Calculated properties

We ran DFT-r2SCAN on orthorhombic BaNaBr3 (Cmcm) and found that its unit-cell volume is 643.4 Å³ and its number of atoms in the cell is 20. We ran HSE06+D3 on orthorhombic beryllium dichloride (Cmce) and found that its unit cell volume is 205.2 Å³ and its number of atoms in the cell is 12. When tetragonal SbCoS3 (P4mm) is calculated with rev-vdW-DF2, the cell volume is 96.07 Å³, the number of atoms in the cell is 5 and the volume per atom is 19.21 Å³. We ran r2SCAN+rVV10 on thortveitite-type scandium digermanate and found that its cell volume (22 atoms) is 272.1 Å³. When monoclinic thorium tellurite (P21/c) is calculated with DFT-r2SCAN, the volume of the unit cell (Z = 4) is 585.7 Å³. When monoclinic ordered Zr0.5Ti0.5O2 (P21/c) is calculated with MACE-MPA-0+D3(BJ) (machine-learned potential), the volume of the unit cell (12 atoms) is 140.8 Å³. When CdAg (Pm-3m) is calculated with LAK, the volume of the conventional unit cell is 41.68 Å³ and the number of formula units Z is 1. When trigonal Mo3W2Nb4 (P-3m1) is calculated with DFT-r2SCAN, the cell volume is 149.7 Å³ and the number of atoms in the cell is 9. We ran DFT-r2SCAN on monoclinic PdGdKO3 (C2/m) and found that its conventional cell volume (Z = 4) is 361.9 Å³. When monoclinic Sn2WZrS8 (C2/m) is calculated with DFT-HSE06, the conventional cell volume is 565.0 Å³ and the number of formula units Z is 2. We ran DFT-r2SCAN on AgNiF4 (P21/c) and found that its unit cell volume (Z = 2) is 142.8 Å³ and its volume per atom is 11.90 Å³. When monoclinic V4NiCuO12 (C2) is calculated with r2SCAN+U, the unit cell volume is 469.1 Å³ and the number of atoms in the cell is 36. When monoclinic W2InYN6 (P21/c) is calculated with DFT-r2SCAN, the volume of the unit cell is 576.8 Å³ and the number of formula units Z is 4. When tetragonal titanium(IV) oxide (P42/nmc) is calculated with DFT-PBEsol, the unit-cell volume (6 atoms) is 58.01 Å³ and the volume per atom is 9.668 Å³. We ran DFT-PBE on trigonal HfBaCs2S4 (P-3m1) and found that its unit cell volume is 248.9 Å³, its number of atoms in the cell is 8 and its volume per atom is 31.11 Å³. We ran r2SCAN+rVV10 on HgTe2 (P-421m) and found that its cell volume V is 201.7 Å³ and its number of atoms in the cell is 6.